Simulation summary

| Compound | Space group | Method | Remark | Result |
|---|---|---|---|---|
| CsCl-type LaIn | Pm-3m, #221 | r²SCAN | - | total magnetic moment per formula unit 0.00 μB |
| Si<sub>3</sub>H<sub>3</sub>OBr<sub>7</sub>·2H<sub>2</sub>O | P1, #1 | r²SCAN | - | total magnetic moment per formula unit 0.00 μB |
| Ga31SbO48 | P1 | r2SCANh | - | net magnetic moment 0.00 μB per formula unit |
| Rb2NiCl5 | I4mm | WC | - | net magnetic moment 1.00 μB/formula unit |
| CsSrOsO<sub>4</sub> | P4/nmm, #129 | r²SCAN | - | net magnetisation 0.00 μB per formula unit |
| NiWSiO6 | P21 | r2SCAN+U | - | magnetic moment 0.00 μB per formula unit |
| SrCuN | P4<sub>2</sub>/mmc, #131 | r²SCAN | - | net moment per formula unit 0.00 μB |
| AgFeF<sub>4</sub> | P2<sub>1</sub>/c, #14 | r²SCAN | - | magnetic moment 0.00 μB per formula unit |
| Tl<sub>3</sub>AsSe<sub>3</sub> | R3m, #160 | r2SCAN+rVV10 | - | magnetic moment 0.00 μB/formula unit |
| LaNiSb | P63/mmc | LDA | - | magnetic moment per formula unit 0.00 μB |
| Mn3AuN | Pm-3m, #221 | r²SCAN | the magnetic order is undecided | net magnetisation 10.98 μB per formula unit |
| Pu<sub>2</sub>SeCl<sub>2</sub> | R-3m, #166 | r2SCAN+rVV10 | - | total magnetic moment 0.00 μB/formula unit |